At the r2SCAN+rVV10 level, RhH3 in Immm shows a unit cell volume of 106.4 Å³ and a number of formula units Z of 4.
At the MACE-MPA-0 (machine-learned potential) level, Rb2Cd2OSeS in P-1 shows a unit cell volume of 383.8 Å³ and a number of formula units Z of 2.
According to LAK, quicklime (CaO) has a unit cell volume of 113.2 Å³ and a number of formula units Z of 4.
At the MACE-MPA-0+D3(BJ) (machine-learned potential) level, SrAl2ZrO6 in P4/mmm shows a unit cell volume of 100.9 Å³ and a number of atoms in the cell of 10.